DFT results

Mn2ON [P4/mmm] by r²SCAN → volume of the unit cell (Z = 1) 40.12 Å³
Al3 Cu1 Ni2 [Cmmm] by EAM (force field) → volume of the unit cell (Z = 2) 162.2 Å³
As1 B4 P3 [I-42m] by HSE → unit cell volume 192.1 Å³, number of atoms in the cell 16
B1 In3 N4 [P-43m] by LAK → cell volume V 103.4 Å³, number of atoms in the cell 8
NbNBr [Pmmn] by r2SCAN+rVV10 → volume of the unit cell (6 atoms) 115.7 Å³
NbZr3 [Pmm2] by GGA-PBEsol → unit cell volume 83.52 Å³, number of atoms in the cell 4, volume per atom 20.88 Å³
Ge2 La1 Rh1 [Cmcm] by r²SCAN → unit cell volume 331.2 Å³, number of atoms in the cell 16
Sm2Pt2In [P4/mbm] by GGA-PBE → unit cell volume (10 atoms) 234.0 Å³
Cd1 Na2 Sn1 [P6<sub>3</sub>/mmc] by GGA-PBE → cell volume (Z = 2) 225.4 Å³
La1 O6 Sc2 Y1 [P4/mmm] by GGA-PBEsol → volume of the conventional unit cell 128.1 Å³, number of formula units Z 1
La3PN5 [I4/mcm] by r²SCAN → unit-cell volume 519.8 Å³, number of atoms in the cell 36, volume per atom 14.44 Å³
Ga2 Po1 Te3 Zn1 [Cm] by PET-MAD-S 1.6 (machine-learned potential) → unit-cell volume 435.7 Å³, number of atoms in the cell 14